## calcium tin sulfide Ca3SnS4 [P4/mmm, No. 123]
HSE results
unit cell volume (Z = 1): 188.8 Å³

## tantalum iron boride TaFeB [P-62m, No. 189]
PET-OMat-S (machine-learned potential) results
unit cell volume (9 atoms): 99.15 Å³
volume per atom: 11.02 Å³